At the r²SCAN level, Ti3Mn2H2 (space group I4/mmm) shows a unit cell volume (Z = 2) of 158.5 Å³. According to SevenNet-l3i5+D3(BJ) (machine-learned potential), ordered HfS1.5Se0.5 (space group P3m1) has a unit cell volume (6 atoms) of 135.0 Å³.